{"compound": "PSeBr", "space_group": "P2₁/c", "method": "r2SCAN+rVV10 shifted to the HSE06 gap", "refractive index at 589 nm (along a)": 2.42, "refractive index at 589 nm (along b)": 2.68, "refractive index at 589 nm (perpendicular to the ab plane)": 2.76}
{"compound": "magnesium gallium selenide", "space_group": "I4̄2m", "method": "r2SCAN+rVV10 shifted to the HSE06 gap", "refractive index at 589 nm (across c)": 2.67, "refractive index at 589 nm (along c)": 2.63}